First-principles data

r²SCAN gives rhombohedral rubidium iodate (R3c) (remark: doubtful: a label or description may not fit the structure that was computed) a length of lattice vector c of 15.82 Å.
HSE gives a mercury interstitial in rhombohedral Cd₂HgO₃ (R3̄m) (remark: further charges may be stable) a (+/2+) defect level above the top of the valence band of 1.24 eV, a (+/2+) defect level below the bottom of the conduction band of 0.07 eV, a (0/+) defect level above the top of the valence band of 1.30 eV and a (0/+) defect level below the bottom of the conduction band of 0.02 eV.
r²SCAN gives Sc2Pd5Cu (Pbam) an unscreened plasma energy of the conduction electrons of 4.14 eV, a lowest-energy plasmon of 9.51 eV, a solar energy absorption of an opaque layer of 45 %, a luminous transmittance of a 10 nm thick film of 10 %, a hyperbolic window width of 0.00 eV and an average interband ε₂ between 800 and 2500 nm of 7.2.
r²SCAN shifted to the HSE06 gap predicts that trigonal SnCa₂S₃ (P3̄m1) has a zero-frequency electronic refractive index of 2.59, an ε_inf of 6.73, a 589 nm refractive index of 2.82, a Δn(λ → ∞) of 0.028, a birefringence at a wavelength of 589 nm of 0.046 and a threshold energy for direct absorption of 1 per micrometer of 2.68 eV.